We ran r²SCAN on Hf₃AsP₂ (P6₃/mmc) and found that its worst-axis ρ0λ is 17.4 ×10⁻¹⁶ Ω m². We ran r²SCAN on Zn₂Au₈Hf (C2/m) and found that its worst-axis ρ0λ is 23.4 ×10⁻¹⁶ Ω m².